DFT results

PET-MAD-S 1.6+D3(BJ) (machine-learned potential) gives Al2S3 in #12 a unit cell volume (20 atoms) of 371.2 Å³ and a volume per atom of 18.56 Å³.

r2SCAN+rVV10 gives 1T-NbSe2 a unit cell volume (Z = 1) of 66.77 Å³ and a volume per atom of 22.26 Å³.

r2SCAN+rVV10 gives Sb3S4 in #62 a conventional cell volume (Z = 8) of 1438 Å³.

PBEsol predicts that AuSn2 in #225 has a unit cell volume of 302.0 Å³ and a number of atoms in the cell of 12.

r2SCAN predicts that K2PdTeO5 in #11 has a volume of the conventional unit cell (18 atoms) of 307.8 Å³.

PBEsol predicts that Mg2Zn2SSe3 in #113 has a unit cell volume of 372.6 Å³ and a number of formula units Z of 2.

HSE06 gives Sc4PAsBi2 in #10 a unit cell volume of 183.5 Å³ and a number of formula units Z of 1.

HSE06 predicts that anti-CdI2-type Ti2O has a conventional cell volume (Z = 1) of 35.73 Å³ and a volume per atom of 11.91 Å³.

AM05 predicts that CdZn4Se3Te2 in #8 has a volume of the unit cell (20 atoms) of 513.0 Å³.

LDA gives Hf3ZrO8 in P-4m2 a conventional cell volume of 128.1 Å³ and a number of atoms in the cell of 12.

PET-MAD-S 1.6 (machine-learned potential) gives α-WC a unit cell volume of 21.07 Å³ and a number of atoms in the cell of 2.

r2SCAN gives AlTa3N6 in #148 a conventional cell volume (hexagonal axes, Z = 6) of 660.0 Å³ and a volume per atom of 11.00 Å³.

r2SCAN gives YS2 in #14 a conventional cell volume (12 atoms) of 242.5 Å³ and a volume per atom of 20.21 Å³.

r2SCAN gives ThTe in #194 a cell volume V (4 atoms) of 126.6 Å³ and a volume per atom of 31.66 Å³.

r2SCAN gives Li2AgAsS4 in #121 a unit cell volume (Z = 2) of 333.5 Å³.

r2SCAN gives HfTa2As2Se in P-6m2 a cell volume V of 108.6 Å³ and a number of formula units Z of 1.

r2SCAN predicts that tetragonal SrSnO3 in I4/mcm has a unit cell volume (Z = 4) of 265.0 Å³ and a volume per atom of 13.25 Å³.

PBEsol gives CsBe4Sb3 in P4/mmm a volume of the conventional unit cell of 181.2 Å³ and a number of formula units Z of 1.

r2SCAN+rVV10 gives Ti2Rh in #139 a conventional cell volume of 90.42 Å³ and a number of formula units Z of 2.

r2SCAN predicts that Ba2ZnWO6 in #225 has a cell volume V of 538.9 Å³ and a number of atoms in the cell of 40.

r2SCAN gives ThSe in #225 a cell volume V of 209.9 Å³ and a number of atoms in the cell of 8.

SevenNet-l3i5 (machine-learned potential) predicts that La2Si2O7 in #36 has a unit cell volume of 513.1 Å³, a number of formula units Z of 4 and a volume per atom of 11.66 Å³.

r2SCAN+rVV10 predicts that Cd5Al2Te8 in #119 has a cell volume (30 atoms) of 998.4 Å³.

PBEsol gives rutile-type RhO2 a volume of the unit cell (Z = 2) of 61.38 Å³ and a volume per atom of 10.23 Å³.

PET-MAD-S 1.6+D3(BJ) (machine-learned potential) gives ZrSnS4 in #74 a cell volume V (24 atoms) of 560.5 Å³ and a volume per atom of 23.35 Å³.

rVV10 predicts that C8H12N4 in #2 has a cell volume (Z = 1) of 220.7 Å³.

SCAN predicts that rock-salt VN in #225 has a conventional cell volume of 69.31 Å³ and a number of atoms in the cell of 8.

r2SCAN+rVV10 predicts that TiIr in #123 has a cell volume V (Z = 1) of 29.66 Å³.

PBEsol gives Ba2Rh2Zn in #71 a volume of the unit cell (10 atoms) of 234.4 Å³.

r2SCAN gives Na2LiHgF6 in P1 a cell volume (10 atoms) of 130.4 Å³.

PET-OMat-S (machine-learned potential) gives LaYCo6Sn4 in #191 a volume of the conventional unit cell of 214.3 Å³, a number of formula units Z of 1 and a volume per atom of 17.86 Å³.

PBE predicts that K2ClI in #166 has a conventional cell volume (hexagonal axes) of 467.2 Å³ and a number of formula units Z of 3.